formula  space group  case  method  coefficient of the T-linear term in the electronic heat capacity [mJ/(mol K²)]  measured
La2PdZnAs2O2  #115  biaxial ε_∥ = +2.4%, (110) plane  PBEsol+DMFT  10.376  -
Cr5Ir  P4/mmm  -1% biaxial strain in the (100) plane  PBEsol+DMFT  27.942  -
α-Ti  P63/mmc  -  PBEsol+DMFT  2.591  Sommerfeld coefficient 3.41 mJ/(mol K²)
molybdenum diarsenide (MoAs2)  #12  -  PBEsol+DMFT  2.679  -
B20 chromium monosilicide (CrSi)  -  -  PBEsol+DMFT  9.096  -
Ti2CB  #164  -  PBEsol+DMFT  3.052  -
ScFeC2  #38  biaxial ε_∥ = +1.6%, (001) plane  PBEsol+DMFT  14.104  -
CoIr6Al  #123  -  PBEsol+DMFT  17.928  -
Nb2H  #21  -  PBEsol+DMFT  4.821  -
Ir2Ru  Immm  -  PBEsol+DMFT  6.915  -
La4Ni4Ge2AsP  Imm2  -  PBEsol+DMFT  16.75  -
ordered Zr1.5Ti1.5Sn  #187  -  PBEsol+DMFT  11.840  -
CoPd  #51  biaxial ε_∥ = +1.5%, (001) plane  PBEsol+DMFT  81.38  -
palladium monosilicide (PdSi)  #216  -  PBEsol+DMFT  2.042  -
ε-tricobalt nitride (Co3N)  -  uniaxially strained by +0.75% along [0001]  PBEsol+DMFT  44.84  -
HfTiCo2B6  Amm2  1 + 1 superlattice  PBEsol+DMFT  4.33  -